DFT results

| formula | functional | shortest distance across [Å] | interface dipole [eV] |
|---|---|---|---|
| hexagonal Ta2AlC(0001)/palmierite-type Sr3V2O8(0001) | r2SCAN+rVV10 | 2.05 | 4.41 |
| hexagonal Mo2GaC(0001)/tetragonal AlGaAs2(112) [zincblende (110)] | r2SCAN+rVV10 | 2.48 | 0.49 |
| P-3m1 Ti2O(0001) on P63mc AlN(10-10) | r2SCAN+rVV10 | 2.01 | 1.12 |